r²SCAN+rVV10 predicts that tetragonal ordered BaTe₀.₂₅Se₀.₇₅ in I4/mmm, #139 has a cell volume of 606.9 Å³ and a number of atoms in the cell of 16.
GGA-PBE predicts that rhombohedral carborundum in R3̄, #148 has a cell volume (hexagonal axes, 36 atoms) of 431.6 Å³ and a volume per atom of 11.99 Å³.
LDA gives rhombohedral Na₂ClBr in R3̄m, #166 a cell volume (hexagonal axes) of 267.2 Å³ and a number of formula units Z of 3.
r²SCAN predicts that triclinic Sr₃Al₃N₅ in P1̄, #2 has a cell volume (Z = 2) of 322.3 Å³.